[r2SCAN+U] V4O7F5 (P1, No. 1): average Bader charge of V = 2.37 e, average Bader charge of O = -0.86 e, average Bader charge of F = -0.69 e
[r²SCAN] lanthanum manganese boride LaMn2B6 (Immm, No. 71): average Bader charge of La = 1.49 e, average Bader charge of Mn = 0.80 e, average Bader charge of B = -0.51 e
[r²SCAN] bismuth magnesium oxide Bi2MgO5 (P2_1/c, No. 14): average Bader charge of Bi = 2.26 e, average Bader charge of Mg = 1.76 e, average Bader charge of O = -1.25 e
[r2SCAN+U+rVV10] Rb3Cd2FeCl9 (C2/m): average Bader charge of Rb = 0.89 e, average Bader charge of Cd = 1.24 e, average Bader charge of Fe = 1.38 e, average Bader charge of Cl = -0.73 e
[r²SCAN] ytterbium zirconium oxide Yb4Zr3O12 (P1, No. 1): average Bader charge of Yb = 2.15 e, average Bader charge of Zr = 2.67 e, average Bader charge of O = -1.38 e
[r²SCAN] CaLaRhPd (Amm2): average Bader charge of Ca = 1.33 e, average Bader charge of La = 1.32 e, average Bader charge of Rh = -1.38 e, average Bader charge of Pd = -1.27 e
[r2SCAN+U] II-Ni4Nb2O9: average Bader charge of Ni = 1.35 e, average Bader charge of Nb = 2.83 e, average Bader charge of O = -1.23 e
[r²SCAN] RaLa3Sc4O11(OH) (Pm, No. 6): average Bader charge of Ra = 1.58 e, average Bader charge of La = 2.13 e, average Bader charge of Sc = 2.07 e, average Bader charge of O = -1.40 e, average Bader charge of H = 0.56 e
[r2SCAN+rVV10] yttrium telluride Y5Te7 (C2/m, No. 12): average Bader charge of Y = 1.82 e, average Bader charge of Te = -1.30 e
[r²SCAN] Ag5PTe2S4 (Amm2): average Bader charge of Ag = 0.37 e, average Bader charge of P = 1.41 e, average Bader charge of Te = -0.21 e, average Bader charge of S = -0.71 e
[r2SCAN+rVV10] polonium monosulfide (P1, No. 1): average Bader charge of Po = 0.49 e, average Bader charge of S = -0.49 e
[r2SCAN+U] Fischer's salt (K3Co(NO2)6): average Bader charge of K = 0.90 e, average Bader charge of Co = 1.24 e, average Bader charge of N = 0.48 e, average Bader charge of O = -0.57 e